Within r2SCAN, LiLaGeO4 [Pbcn, no. 60] is found to have a field gradient Vzz (Li) of 0.27 ×10²¹ V/m², a field gradient's asymmetry (Li) of 0.46, a quadrupole coupling size (Li) of 0.259 MHz, a highest NQR line (Li) of 0.134 MHz, a field gradient Vzz (La) of 7.84 ×10²¹ V/m² and a field gradient's asymmetry (La) of 0.14.
Within r2SCAN+rVV10, SiAlON glass (29.1 at.% Si, 7.7 at.% Al, 49.9 at.% O and 13.3 at.% N) (remark: a learned potential made the glass) is found to have a density of 2.67 g/cm³.
NbPtAu [Cmcm] was studied in r2SCAN, where its states at Fermi level with spin-orbit coupling equals 0.58 per eV per atom.
W2RhIr [Pmmm, no. 47] was studied in r2SCAN, where its nearest neighbours (W–W) equals 2.74 Å and its nearest neighbours (Rh–Ir) equals 2.75 Å.
Ti6CO2N3 [C2/m] was studied in r2SCAN, where its mean Bader basin volume (Ti) equals 8.0 Å³, its mean Bader basin volume (C) equals 12.5 Å³, its mean Bader basin volume (O) equals 11.1 Å³ and its mean Bader basin volume (N) equals 11.2 Å³.
Within PBEsol+D3(BJ), GeSe2O8 [C2/m, no. 12] is found to have a hole mass (harmonic mean over directions) of 3.780 m_e.
Fe48P25Co22Si5 glass was studied in r2SCAN (remark: a learned potential made the glass; this method failed its lab check), where its vibrational thermal conductivity at 300 K equals 0.79 W/(m K).
Sn2GeSi7 [Imm2] was studied in HSE06, where its theoretical smallest direct gap equals 0.673 eV.
Ca4As2N [I4/mmm, no. 139] was studied in r2SCAN, where its resistivity times mean free path along worst axis equals 45.7 ×10⁻¹⁶ Ω m².
SrPdBi [I41md, no. 109] was studied in r2SCAN+rVV10, where its states at the Fermi level per eV per atom of its element (Sr 4d) equals 0.20, its states at the Fermi level per eV per atom of its element (Pd 4d) equals 0.27, its states at the Fermi level per eV per atom of its element (Bi 6s) equals 0.015 and its states at the Fermi level per eV per atom of its element (Bi 6p) equals 0.55.
PrNiGa [Pnma, no. 62] was studied in r2SCAN, where its plasma energy (a) equals 2.8 eV, its plasma energy (b) equals 2.9 eV and its plasma energy (c) equals 2.7 eV.
Within r2SCAN+rVV10 with HSE06 band edges, an aluminum antisite on the copper site in Cu2Al2Te3Se [C2, no. 5] (remark: further charges may be stable) is found to have a zero phonon line (hole capture at charge 0) of 1.14 eV, a relaxation energy (hole capture at charge 0) of 0.35 eV, an emission peak if radiative (hole capture at charge 0) of 0.79 eV and an emission width at 300 K (hole capture at charge 0) of 0.33 eV.
DyIr2Si2 [I4/mmm, no. 139] was studied in r2SCAN, where its superconducting gap without 4f moments equals 0.016 meV, its London penetration depth without 4f moments equals 51 nm, its coherence length without 4f moments equals 5500 nm, its Sommerfeld coefficient with phonon enhancement equals 6.3 mJ/(K² mol of formula units), its states of both spins at Fermi level equals 0.40 per eV per atom and its plasma energy equals 4.5 eV.
Within r2SCAN, IrNiCuAl3 [P4mm, no. 99] (remark: without LO-TO splitting) is found to have a top optical phonon of 408 cm⁻¹.
Terbium at the strontium position in Sr3SbBO3 [P63/mmc, no. 194] (2b position, fractional coordinates 0, 0, 0.25) was studied in r2SCAN with HSE06 band edges (remark: further charges may be stable), where its unpaired electrons outside 4f shells (charge +1) equals 0.00 and its unpaired electrons outside 4f shells (charge 0) equals 1.
La3Zn3Al8 [Immm, no. 71] was studied in r2SCAN, where its unscreened plasma energy of free electrons equals 3.49 eV, its least unscreened plasma energy over polarisations equals 3.16 eV, its lowest plasmon equals 13.50 eV, its plasmonic quality −ε1/ε2 at 633 nm equals 0.10, its sunlight absorbed by an opaque piece equals 36 % and its daylight through a 10 nm film equals 15 %.
Within r2SCAN, Sr5(PO4)3Cl [P63/m, no. 176] is found to have a vibrational free energy (50 K) of 75 meV/atom, a vibrational free energy (100 K) of 73 meV/atom, a vibrational free energy (200 K) of 62 meV/atom, a vibrational free energy (298 K) of 43 meV/atom, a vibrational free energy (600 K) of -49 meV/atom and a vibrational free energy (1000 K) of -225 meV/atom.
Within r2SCAN, KBaRhO3 [C2/m] is found to have a mean field temperature of 59 K, a Curie Weiss temperature of -105 K, a magnon bandwidth of 15 meV and a fastest magnon speed of 7.3 km/s.
Within r2SCAN+rVV10, C7H5NSSe [P21/c, no. 14] is found to have a mean Bader basin volume (C) of 10.6 Å³, a mean Bader basin volume (H) of 5.8 Å³, a mean Bader basin volume (N) of 13.5 Å³, a mean Bader basin volume (Se) of 36.6 Å³ and a mean Bader basin volume (S) of 24.6 Å³.
Within r2SCAN, La2Ni2Ge [Immm, no. 71] is found to have a resistivity times mean free path along worst axis of 35.1 ×10⁻¹⁶ Ω m².
ordered MgP0.5Sb1.5 [Cmc21, no. 36] was studied in SevenNet-l3i5 (machine-learned potential), where its volume equals 32.9 Å³ per atom.
cubic SrF2(111) with a tetragonal ZrO2(101) overlayer was studied in r2SCAN+rVV10 with HSE06 band edges, where its valence offset (film less substrate) equals 2.45 eV and its conduction offset (film less substrate) equals -0.924 eV.
La8RhAu5 [I-4, no. 82] was studied in r2SCAN, where its electrons per atom (filled shells, La 5d) equals 2.2, its band centre from the Fermi level (filled shells, La 5d) equals -1.95 eV, its electrons per atom (filled shells, La 4f) equals 0.2, its band centre from the Fermi level (filled shells, La 4f) equals -1.98 eV, its electrons per atom (filled shells, Rh 4d) equals 8.3 and its band centre from the Fermi level (filled shells, Rh 4d) equals -2.82 eV.
YAg2SbSe4 [P2/m] was studied in r2SCAN, where its distance to the next valence band equals 0.92 eV.